Q: What does r²SCAN give for Co<sub>5</sub>WSc<sub>2</sub>B<sub>2</sub> (space group P4/mbm, tetragonal)?
A: The states at Fermi level with spin-orbit coupling is 0.35 per eV per atom and the cohesive energy with spin-orbit coupling is 5.46 eV/atom.

Task: estimate the r²SCAN result for Heusler AlTaRu<sub>2</sub> (space group Fm-3m, cubic).
Answer: bulk modulus 261 GPa

Task: estimate the r²SCAN result for La5IrGe2N (space group Cmc21).
Answer: field gradient Vzz (N) -2.05 ×10²¹ V/m², field gradient's asymmetry (N) 0.72, quadrupole coupling size (N) 1.01 MHz and highest NQR line (N) 0.942 MHz

Task: estimate the r2SCAN+rVV10 result for C<sub>15</sub>H<sub>13</sub>NO<sub>3</sub> (space group P-1, triclinic).
Answer: mean Bader charge (C) 0.05 e, mean Bader charge (H) 0.07 e, mean Bader charge (O) -0.71 e and mean Bader charge (N) 0.43 e

Q: What does r²SCAN give for RaCa<sub>2</sub>C<sub>2</sub>O<sub>6</sub>F<sub>2</sub> (space group Cmcm, orthorhombic)?
A: The electron mass (along b) is 1.2 m_e, the electron mass (along c) is 1.3 m_e and the electron mass (along a) is 9.8 m_e.

In experiments on Si (Fd-3m), the electronic permittivity is 11.9 (optical frequency) and the refractive index is 3.42 (infrared).
Task: estimate the r²SCAN result for hexagonal diamond elemental silicon (space group P6<sub>3</sub>/mmc, hexagonal).
Answer: electronic permittivity 11.7, ionic permittivity 0.00, refractive index 3.42, birefringence 0.134, reflectance below the gap 0.300 and electronic polarisability 3.76 Å³ per formula unit

Task: estimate the r2SCAN + spin-orbit coupling result for magnesium scandium selenide spinel.
Answer: undoped conductivity over relaxation time (900 K) 0.0010 ×10¹⁸ per Ω m s

Task: estimate the r2SCAN+rVV10 result for the (001) surface of Mg2CdZn2Te5 (space group I-4m2) (ending in half a plane of Zn over Te and Mg, from the bulk band edges).
Answer: surface electron affinity 3.65 eV

Q: What does HSE give for Zn<sub>4</sub>As<sub>2</sub>P (space group Fd-3m, cubic)?
A: The calculated band gap is 0.00 eV.

Q: What does GFN1-xTB (tight binding) give for 3R-molybdenum(IV) selenide (space group R3m, rhombohedral) (ε = +1.5% along [1-100], all other strain components zero)?
A: The lowest optical phonon at the zone centre (negative if imaginary) is 128.3 cm⁻¹.

Q: What does r2SCAN+rVV10 give for Tl3Y3UTe8 (space group R-3m)?
A: The formation energy is -1.17 eV/atom.

Task: estimate the r2SCAN with HSE06 band edges result for Al<sub>Si</sub> in ordered Ge<sub>0.5</sub>Si<sub>0.5</sub>O<sub>2</sub> (space group P3<sub>1</sub>21, trigonal) (remark: further charges may be stable).
Answer: emission width at 300 K (electron capture at charge 0) 0.76 eV

Q: What does r2SCAN+D3(BJ) give for beryllium selenide (space group P4/nmm, tetragonal) (uniaxial strain ε = +0.5% along [100])?
A: The lowest optical phonon at the zone centre (negative if imaginary) is 137.6 cm⁻¹.

Q: What does HSE give for RuScGdLa<sub>2</sub>I<sub>5</sub> (space group P1, triclinic)?
A: The calculated least direct gap is 0.47 eV.

Task: estimate the optB88-vdW result for Si5C3Ge2 (space group I-4m2) (+1.6% biaxial strain in the (001) plane).
Answer: density of states within about 0.2 eV of the Fermi level 0.155 states/eV per atom

Q: What does r2SCAN+rVV10 with HSE06 band edges give for hexagonal BeO (0001)B on a rhombohedral Al<sub>2</sub>O<sub>3</sub> (01-12) substrate, fit 2?
A: The valence offset (film less substrate) is -0.248 eV and the conduction offset (film less substrate) is 1.15 eV.

Q: What does r²SCAN give for CoMnHf (space group Imma, orthorhombic)?
A: The states at Fermi level with spin-orbit coupling is 0.65 per eV per atom and the cohesive energy with spin-orbit coupling is 4.92 eV/atom.

Task: estimate the DFT-LDA result for ScIn2GaN4 (space group C2/m) (+3% biaxial strain in the (010) plane).
Answer: calculated band gap 0.49 eV

Q: What does r2SCAN+rVV10 give for P-4m2 InGaSb2(112) [zincblende (110)] on F-43m CdSe(110), fit 2 (remark: not checked against measurements)?
A: The valence offset (film less substrate) is 1.38 eV and the conduction offset (film less substrate) is 0.31 eV.

Task: estimate the r²SCAN result for Cu5As2 (space group Ibam).
Answer: interband ε2 (0.5 eV) 31, interband ε2 (0.75 eV) 23, interband ε2 (1 eV) 20, interband ε2 (1.25 eV) 19, interband ε2 (1.5 eV) 16 and interband ε2 (2 eV) 16

Q: What does r²SCAN give for IrNiP (space group F-43m, cubic)?
A: The bulk modulus is 251 GPa.

Task: estimate the r²SCAN result for a (010)-oriented tristrontium tungstate surface (space group Cc, monoclinic).
Answer: surface energy 0.93 J/m2

Q: What does r²SCAN give for In<sub>3</sub>PdCa<sub>4</sub> (space group P4/mmm, tetragonal)?
A: The mean Bader basin volume (Ca) is 15.0 Å³, the mean Bader basin volume (Pd) is 33.3 Å³ and the mean Bader basin volume (In) is 39.4 Å³.

Q: What does r²SCAN give for NiTa<sub>3</sub>C (space group Cmcm, orthorhombic)?
A: The formation energy is -0.48 eV/atom.